Simulation summary

formula, space group, theory, result
Sc8GeSe4S3, R-3m, r2SCAN, mean atoms-in-molecules (AIM) charge on Sc 1.61 e; mean atoms-in-molecules (AIM) charge on Ge -2.00 e; mean atoms-in-molecules (AIM) charge on Se -1.46 e; mean atoms-in-molecules (AIM) charge on S -1.69 e
CuCoSiS4, Imma, r2SCAN, mean atoms-in-molecules (AIM) charge on Cu 0.57 e; mean atoms-in-molecules (AIM) charge on Co 0.81 e; mean atoms-in-molecules (AIM) charge on Si 2.48 e; mean atoms-in-molecules (AIM) charge on S -0.96 e
monoclinic Rb₂CaSn₂S₄, "C2/m, #12", r²SCAN+rVV10, mean atoms-in-molecules (AIM) charge on Rb 0.81 e; mean atoms-in-molecules (AIM) charge on Ca 1.51 e; mean atoms-in-molecules (AIM) charge on Sn 0.85 e; mean atoms-in-molecules (AIM) charge on S -1.21 e
cubic LuGaF₆, "Fm3̄m, #225", r2SCAN, mean atoms-in-molecules (AIM) charge on Lu 2.41 e; mean atoms-in-molecules (AIM) charge on Ga 2.25 e; mean atoms-in-molecules (AIM) charge on F -0.78 e
triclinic C₅H₁₁N₂O₅P, "P1̄, #2", r²SCAN+rVV10, mean atoms-in-molecules (AIM) charge on C 0.32 e; mean atoms-in-molecules (AIM) charge on H 0.42 e; mean atoms-in-molecules (AIM) charge on P 3.87 e; mean atoms-in-molecules (AIM) charge on O -1.47 e; mean atoms-in-molecules (AIM) charge on N -1.36 e
AcV3O9, C2221, r2SCAN, mean atoms-in-molecules (AIM) charge on Ac 2.45 e; mean atoms-in-molecules (AIM) charge on V 2.29 e; mean atoms-in-molecules (AIM) charge on O -1.03 e
monoclinic Ca₃Ir₄Al₇, "C2/m, #12", r2SCAN, mean atoms-in-molecules (AIM) charge on Ca 1.37 e; mean atoms-in-molecules (AIM) charge on Ir -3.70 e; mean atoms-in-molecules (AIM) charge on Al 1.53 e
CaNi5Sn, Pnma, r2SCAN, mean atoms-in-molecules (AIM) charge on Ca 1.33 e; mean atoms-in-molecules (AIM) charge on Ni -0.30 e; mean atoms-in-molecules (AIM) charge on Sn 0.18 e